Computed values

HSE06+D3 predicts that Bi₂Sn₂Te₂Se₃ in P3̄m1 has a formation energy of -0.39 eV per atom.
r²SCAN predicts that Ta₃GaB₂ in P6₃/mmc has a states at Fermi level with spin-orbit coupling of 0.28 per eV per atom.
r²SCAN gives DyCuIn in P6̄2m a nearest neighbours (Cu–In) of 2.71 Å and a nearest neighbours (Dy–Cu) of 2.97 Å.
r2SCAN+rVV10 gives La₄SnSbN in Cmcm a plasma frequency of 2.16 eV, a rms Fermi velocity of 3.49 ×10⁵ m/s, a resistivity times mean free path of 38.4 ×10⁻¹⁶ Ω m², a lowest plasma frequency of 1.44 eV, a highest plasma frequency of 2.56 eV and a resistivity times mean free path along best axis of 27.1 ×10⁻¹⁶ Ω m².